Calculated properties

We ran DFT (r2SCAN) on Li4MgGa in P6/mmm and found that its plasma energy ħω_p (r2SCAN) is 5.37 eV, its ρ(300 K) for 8 nm × 8 nm wire from r2SCAN is 27.4 μΩ-cm, its electrical resistivity due to phonon scattering at 77 K, calculated with Ziman's formula and the r2SCAN functional is 2.27 μΩ-cm, its Drude relaxation time at 300 K (r2SCAN) is 10.2 fs, its temperature coefficient of the phonon-limited resistivity at 300 K in r2SCAN is 0.382 % per K and its maximum-to-minimum directional resistivity ratio from the r²SCAN functional is 1.44.